Calculated properties

At the r2SCAN+rVV10 with HSE06 band edges level, a sulfur antisite on the tellurium site in CdZn$_{4}$Te$_{4}$S (#44) (4d position, fractional coordinates 0, 0.1, 0.3, optimal growth conditions for forming this defect) shows a defect formation energy at the valence band maximum (q = 0) of 0.36 eV.
At the r2SCAN shifted to the HSE06 gap level, NaLi$_{2}$RhF$_{6}$ (#146) shows a direct-transition absorption onset at α = 1 × 10⁴ cm⁻¹ of 4.75 eV, a theoretical excess of the optical onset over the energy gap of 0.04 eV, a direct-transition absorption onset at α = 10 × 10⁴ cm⁻¹ of 7.85 eV, a direct-transition absorption coefficient α(589 nm) of 0.00 per μm and a limiting efficiency of a 0.5-micrometre-thick solar cell based on the direct absorption spectrum of 0.0 %.
According to HSE06, LiNiPdO$_{4}$ (#74) has a theoretical band gap E$_{g}$ of 2.07 eV.
At the r2SCAN+rVV10 level, Cu3TaTe3S (R3m) (remark: without LO-TO splitting) shows a maximum zone-center phonon frequency (no LO-TO splitting) of 398 cm⁻¹.
According to r2SCAN+rVV10, BaBi (C2/m) has a CIE 1976 lightness of 68, a CIE 1976 a* coordinate of 1, a b* value of -3 and a CIELAB chroma C* of 4.
At the HSE06 level, fluorine incorporated on the oxygen sublattice in Rh2O3(II)-type gallium oxide (4c position, (x, y, z) = (0, 0.95, 0.25)) shows a transition level ε(1+/0) measured from the VBM of 4.28 eV and a transition level ε(1+/0) measured down from the CBM of 0.01 eV.
At the r2SCAN level, a (110) slab of SrTh(BO$_{3}$)$_{2}$ (#26) (against: GaN) (remark: about 1.0 eV more on a face of like energy) shows a surface ionisation potential from a semi-local functional of 5.14 eV and an E$_{vac}$ − E$_{CBM}$ (semilocal DFT) of -0.15 eV.
According to a hydrogen-like model (on r2SCAN+rVV10's band mass), palladium incorporated on the silver sublattice in Ag$_{3}$Sn$_{2}$Ge$_{3}$P$_{6}$ (#217) (remark: a hydrogen-like estimate) has a deepest defect level measured from the nearest band edge of 0.02 eV and an E$_{A}$ − E$_{V}$ of the dopant of 0.02 eV.
According to vdW-DF3-opt2, a (110) slab of Cs$_{2}$AgGaCl$_{6}$ (#225) (film thickness 14.3 Å) has a valence band maximum below the vacuum level of 6.66 eV.
According to r2SCAN+rVV10, C$_{10}$H$_{10}$N$_{12}$O$_{2}$Zn (#14) has a mean net atomic charge of Zn from Bader analysis of 1.37 e, a mean net atomic charge of C from Bader analysis of 0.67 e, a mean net atomic charge of O from Bader analysis of -1.27 e, a mean net atomic charge of N from Bader analysis of -0.73 e and a mean net atomic charge of H from Bader analysis of 0.32 e.
At the r2SCAN+rVV10 level, C$_{9}$H$_{10}$AsNO$_{4}$ (#2) shows an elastic stiffness constant C$_{24}$ of 6.5 GPa, an elastic stiffness constant C$_{25}$ of 0.0 GPa, an elastic stiffness constant C$_{26}$ of 3.0 GPa, an elastic stiffness constant C$_{34}$ of 7.5 GPa, an elastic stiffness constant C$_{35}$ of -1.4 GPa and an elastic stiffness constant C$_{36}$ of -1.3 GPa.
According to r2SCAN+U, CeSiBO5 (P31) has an energy above the hull (EAH) of 0.0 meV per atom and a mass density of 4.73 g/cm³. As measured, it has a density of 4.61 g/cm³ (stillwellite).
According to r2SCAN with spin–orbit coupling, electrons in ScTaO4 (P21/c) has a maximum S²σ/τ at 300 K of 8.6 ×10¹⁰ W/(m K² s), a maximum S²σ/τ at 600 K of 21 ×10¹⁰ W/(m K² s) and a maximum S²σ/τ at 900 K of 32 ×10¹⁰ W/(m K² s).
At the r2SCAN level, CaCu$_{2}$Si (#194) shows an ab-plane electron-phonon resistivity at 300 K of 9.179 micro-ohm cm, a phonon contribution to the c-axis resistivity at 300 K of 38.51 micro-ohm cm, a λ$_{ep}$ of 0.365 and an electron mean free path at 300 K of 11.66 nm.
According to r2SCAN, Mg$_{3}$HfNi$_{4}$ (#123) has a hafnium 5d occupation number per atom of 3.3, an occupied Hf 5d band center relative to the Fermi level of -2.96 eV, a nickel 3d occupation number per atom of 9.0 and an occupied Ni 3d band center relative to the Fermi level of -1.93 eV.
According to HSE06, Ca3BiP (P2/m) has a theoretical smallest direct gap of 0.11 eV and a theoretical band gap including spin-orbit coupling of 0.00 eV.
According to r2SCAN, LaFeN3 (C2/m) has a main component V$_{zz}$ of the EFG tensor at La of 10.2 ×10²¹ V/m², a η of the EFG at La of 0.85, a magnitude of C$_{Q}$(La) of 50.8 MHz, a highest La NQR frequency of 10.0 MHz, a main component V$_{zz}$ of the EFG tensor at Fe of -9.06 ×10²¹ V/m² and a η of the EFG at Fe of 0.75.
At the r2SCAN+rVV10 shifted to the HSE06 gap level, Na$_{3}$NpSb$_{2}$Se$_{6}$ (#12) shows a theoretical excess of the optical onset over the energy gap of 0.34 eV, a direct-transition absorption onset at α = 10 × 10⁴ cm⁻¹ of 3.02 eV, a direct-transition absorption coefficient α(589 nm) of 0.12 per μm and a limiting efficiency of a 0.5-micrometre-thick solar cell based on the direct absorption spectrum of 14.7 %.
At the r2SCAN shifted to the HSE06 gap level, BiCuIO6 (C2/c) shows a principal index of refraction at λ = 589 nm with vibration direction 13° from c of 2.16, a principal refractive index at 589 nm (15° from a) of 2.23 and a refractive index for 589 nm light polarised parallel to the b-axis of 2.26.
According to r2SCAN+U, TiWO$_{4}$ (#65) has a net spin moment of 0.00 μB per atom.
According to r2SCAN, La4YC10 (Fmmm) has a N_5d(E$_{F}$) of La in states/(eV·La atom) of 0.52, a N_4f(E$_{F}$) of La in states/(eV·La atom) of 0.12, a N_4d(E$_{F}$) of Y in states/(eV·Y atom) of 0.55 and a N_2p(E$_{F}$) of C in states/(eV·C atom) of 0.17.
According to DD-r2SCANH, Ca$_{4}$Po$_{3}$Te (#221) (+3.6% biaxial strain parallel to (001), zero out-of-plane strain) has a theoretical band gap E$_{g}$ of 2.79 eV.
According to r2SCAN+rVV10, La$_{4}$AsP$_{2}$N (#63) has a mean atomic volume of 27.2 Å³/atom.
According to r2SCAN, BaCaCu$_{2}$AsSb (#25) (m/n superlattice, m = 2, n = 2) has an average nearest-neighbor distance around Ba (CN = 12) of 3.404 Å.